Calculated properties

copper zinc nickel oxide (Cu2ZnNiO4) (#12); r²SCAN+U; unit-cell volume: 157.0 Å³; number of formula units Z: 2
intermetallic Mn24Fe5 (#42); r²SCAN; unit-cell volume (116 atoms): 1586 Å³
intermetallic Ag4In (#43); r²SCAN; unit-cell volume: 729.6 Å³; number of atoms in the cell: 40; volume per atom: 18.24 Å³
zirconium tantalum carbide (ZrTa2C) (#12); PBEsol; unit-cell volume: 127.2 Å³; number of formula units Z: 2